{"compound": "MgZnSe2", "space_group": "I-42d", "system": "F incorporated on the Se sublattice (F_Se)", "method": "r²SCAN+rVV10 with HSE06 band edges", "emission linewidth at 300 K for hole capture by the -1 charge state [eV]": 0.50}
{"compound": "Ba40MoCBi15O15", "space_group": "Cm", "method": "r²SCAN+rVV10", "largest atom-resolved magnetic moment [Bohr magnetons]": 4.50, "saturation magnetic polarisation Js [T]": 0.00, "magnetic energy difference ΔE = E_other − EFM (lowest-energy other order) [meV per magnetic atom]": -3}
{"compound": "CuPN2", "space_group": "I-42d", "system": "interstitial Cu, in equilibrium with the phases into which the crystal would decompose", "method": "r²SCAN with HSE06 band edges", "remark": "further charges may be stable", "formation energy in the +1 charge state with the Fermi level at the valence band maximum [eV]": 2.87, "formation energy in the -1 charge state with the Fermi level at the valence band maximum [eV]": 9.18}
{"compound": "Bi4Ta2O11", "space_group": "P-1", "system": "Sn on Bi's site, site 2i at 0.07 0.05 0.32", "method": "r²SCAN with HSE06 band edges", "ZPL of the conduction-band-to-defect transition (initial charge state 0) [eV]": 2.68, "E_rel (e⁻ capture at q = 0) [eV]": 0.96, "mean phonon energy of the q → q − 1 electron-capture transition with q = 0 [meV]": 53, "lower bound on the Huang–Rhys factor S for electron capture in charge state 0": 18.0, "configuration-coordinate crossing-point barrier for electron capture by the 0 charge state [eV]": 0.78, "luminescence band maximum for radiative capture of an electron by the defect with charge 0 [eV]": 1.73}
{"compound": "sillenite-type Bi12TiO20", "system": "O 1s", "method": "hybrid DFT (HSE06)", "binding energy EB (E_VBM = 0) [eV]": 526.77}
{"compound": "B2 TiCo", "space_group": "Pm-3m", "method": "WC", "electronic density of states near the Fermi level (within about 0.2 eV) [states/eV per atom]": 1.095, "mean Fermi speed [10⁵ m/s]": 3.072, "near-EF spin polarization [%]": 18.64, "largest local spin magnetic moment μ_spin [Bohr magnetons]": 0.792}
{"compound": "KNa8V3O3S9", "space_group": "P21", "system": "temperature: 300", "method": "DFT (r2SCAN)", "Γ_4ph/Γ_total of heat-carrying phonons at 300 K (r2SCAN, BTE) [%]": 19.0, "phonon mean free path at which the normalized cumulative κL reaches 0.5 (BTE with r2SCAN, T = 300 K) [nm]": 12.5}
{"compound": "elpasolite Cs2NaSbCl6", "system": "neutral vacancy on the Sb sublattice (V_Sb), 40 atoms per supercell", "method": "hybrid DFT (HSE06)", "remark": "doubtful: two programs disagree under PBEsol", "computed widest gap in the density of states around EF [eV]": 2.869, "total spin moment ms of the cell [Bohr magnetons]": 1}
{"compound": "RuAsP", "space_group": "Pmn21", "system": "mobile electrons", "method": "r²SCAN+SOC", "remark": "The undoped crystal's own electrons and holes change the coefficient by 10 μV/K or more up to 10¹⁸ per cm³ at 600 K and up to 10¹⁹ at 900 K, and the second set's often at heavier doping and lower temperature too. Those values, of which some even have their sign reversed, hang on the gap, and on giving electrons and holes the same relaxation time. r2SCAN usually makes a gap too narrow. HSE06 gives these bands a gap of 0.98 eV", "Seebeck coefficient at 600 K and a carrier concentration of 1e+18 cm⁻³ [uV/K]": -420, "Seebeck coefficient at 600 K and a carrier concentration of 1e+19 cm⁻³ [uV/K]": -427, "Seebeck coefficient at 600 K and a carrier concentration of 1e+20 cm⁻³ [uV/K]": -238, "Seebeck coefficient at 600 K and a carrier concentration of 1e+21 cm⁻³ [uV/K]": -91}
{"compound": "K2Y2US6", "space_group": "C2/m", "method": "hybrid DFT (HSE06)", "computed band gap [eV]": 2.8}
{"compound": "Sc4Zr9S24", "space_group": "C2/m", "method": "DFT (r2SCAN)", "ΔHf [eV atom⁻¹]": -1.9}
{"compound": "Hf4ZnInN2", "space_group": "P-6m2", "method": "hybrid DFT (HSE06)", "computed band gap [eV]": 0.0}
{"compound": "Ag2Pd2RhO6", "space_group": "C2/m", "method": "hybrid DFT (HSE06)", "computed band gap [eV]": 0.0}
{"compound": "Y3FeSe", "space_group": "P21/m", "method": "DFT (r2SCAN)", "volume [A^3/atom]": 25}
{"compound": "VS", "space_group": "P-6m2", "method": "DFT (PBEsol)", "a [Å]": 3.107, "c [Å]": 3.044, "density ρ [g/cm3]": 5.414, "average nearest-neighbour interatomic distance [Å]": 2.353, "minimum atomic pair distance r_min [Å]": 2.353, "observed": "VS (phase not stated): density = 4.89 g/cm³ (specific gravity)"}
{"compound": "Ag4AsSe5", "space_group": "I4", "method": "DFT (r2SCAN)", "bare Drude plasma energy [eV]": 3.93, "smallest principal Drude plasma energy ħω_p [eV]": 3.52, "lowest plasmon energy ħω_pl [eV]": 16.24, "solar absorptivity of the opaque material [%]": 43, "T_lum (film thickness 10 nm) [%]": 45, "width of the energy range where the principal components of Re ε differ in sign [eV]": 0.00}
{"compound": "YRu3B2", "space_group": "P6/mmm", "method": "r²SCAN, quasi-harmonic to first order", "mean linear thermal expansion coefficient at 300 K from r2SCAN [×10⁻⁶ K⁻¹]": 8.6, "linear thermal expansivity α averaged from 300 K to 1000 K using the r2SCAN meta-GGA [×10⁻⁶ K⁻¹]": 9.7, "r2SCAN-calculated mean Grüneisen constant at 300 K": 2.18, "r2SCAN thermal pressure coefficient at 300 K [MPa/K]": 5.96}
{"compound": "BiAlO3", "space_group": "R3m", "system": "holes", "method": "HSE06+SOC", "Seebeck coefficient at 300 K and a carrier concentration of 1e+18 cm⁻³ [uV/K]": 612, "Seebeck coefficient at 300 K and a carrier concentration of 1e+19 cm⁻³ [uV/K]": 417, "Seebeck coefficient at 300 K and a carrier concentration of 1e+20 cm⁻³ [uV/K]": 248, "Seebeck coefficient at 300 K and a carrier concentration of 1e+21 cm⁻³ [uV/K]": 125}
{"compound": "CdV3O7", "space_group": "Pnma", "method": "hybrid DFT (HSE06)", "computed direct gap Eg^dir [eV]": 3.45}
{"compound": "PrPtSb", "space_group": "P63mc", "method": "DFT (r2SCAN)", "Tc for a Coulomb pseudopotential of 0.10 with 4f moments neglected [K]": 0.00, "Tc for a Coulomb pseudopotential of 0.16 with 4f moments neglected [K]": 0.00}
{"compound": "SmCoAsO", "space_group": "P4/nmm", "method": "DFT (r2SCAN)", "Re εr at 633 nm wavelength": 2.3, "imaginary part of the dielectric constant at a wavelength of 633 nm": 10}
{"compound": "CaGaSn", "space_group": "P63/mmc", "method": "PBEsol+SOC", "electron–phonon coupling constant λ": 0.14, "percentage of the electron-phonon coupling constant λ from the three lowest branches [%]": 19, "Tc [K]": 0.00, "superconducting Tc from anisotropic theory [K]": 0.00, "Sommerfeld constant γ including the electron-phonon factor (1 + λ) [mJ/(K² mol of formula units)]": 1.2, "density of states at the Fermi level for both spins [per eV per atom]": 0.15}
{"compound": "Er2CTe", "space_group": "P63/mmc", "system": "temperature: 300, mass of: C, mass: 36.0", "method": "Boltzmann equation in r²SCAN+rVV10, with C's mass set to 36", "remark": "without scattering by electrons; metallic, and in good metals electrons carry most of the heat; the lattice part leaves out scattering by electrons, so may be too high", "κl,b (300 K, BTE, r2SCAN, mass substitution on one element) [W/(m·K)]": 4.82, "phonon thermal conductivity in the c direction at 300 K from the BTE with r2SCAN force constants and one element assigned a different mass [W/(m·K)]": 4.80}
{"compound": "C18H10Br2Cl4N2", "space_group": "P21/c", "method": "r²SCAN+rVV10", "energy above the convex hull [meV per atom]": 298, "cohesive energy Ec [eV atom⁻¹]": 5.01, "density ρ [g/cm3]": 2.03}